Computed values

[r2SCAN meta-GGA] Cs2LiNbS4 (space group C2): total magnetic moment per formula unit = 0.00 μB
[r2SCAN+rVV10] Cs2Ag (space group P-3m1) (remark: the magnetic order is undecided): total magnetic moment per formula unit = 0.49 μB